Calculated properties

Q: What does r2SCAN give for Ti3Ag2 in I4/mmm?
A: The cell volume (Z = 2) is 171.5 Å³ and the volume per atom is 17.15 Å³.

Task: estimate the PBEsol result for Zr2RuGe2 in P4/mbm.
Answer: cell volume 171.0 Å³, number of atoms in the cell 10 and volume per atom 17.10 Å³

Q: What does r2SCAN give for LuNi4In in F-43m?
A: The cell volume is 331.6 Å³ and the number of atoms in the cell is 24.

Q: What does r2SCAN give for Ba4AsSe3 in Pm-3m?
A: The cell volume (8 atoms) is 294.5 Å³.